Cs4KNaAt6 (C2/m) by DFT-PBEsol → volume 52.5 Å³/atom
NaCaI3 (R-3) by Boltzmann equation in r2SCAN → share of the lattice thermal conductivity that is tunnelling between modes at 300 K by the Boltzmann equation in r2SCAN 17.00 %, ratio of the best direction's lattice thermal conductivity to the worst's at 300 K by the Boltzmann equation in r2SCAN 1.09, lattice thermal conductivity in its worst direction at 300 K by the Boltzmann equation in r2SCAN 0.53 W/(m K), mean width of the phonons, as a share of their frequency, at 300 K by the Boltzmann equation in r2SCAN 6.30 %, mean lattice thermal conductivity in r2SCAN at 300 K 0.56 W/(m K)
Li2ZnGeS4 (Pmn21) by hybrid DFT (HSE06) → calculated band gap 3.42 eV; vs measured: Li2ZnGeS4 (α, orthorhombic): band gap 4.07 eV
TiW3B4 (Pmm2) by DFT (r2SCAN) (remark: metallic, and in good metals electrons carry most of the heat) → electronic thermal conductivity by Wiedemann Franz at 300 K 44 W/(m K), bulk over shear modulus 1.45, longitudinal sound speed 6.95 km/s, transverse sound speed 4.17 km/s, mean sound speed 4.61 km/s, Debye temperature 631 K, minimum lattice thermal conductivity 1.8 W/(m K)